| compound | space group | method | reflectance (λ = 450 nm) [%] | reflectance (λ = 550 nm) [%] | reflectance (λ = 633 nm) [%] | reflectance (λ = 650 nm) [%] |
|---|---|---|---|---|---|---|
| Au₈In₃ | No. 12 | r2SCAN | 68 | 75 | 78 | 79 |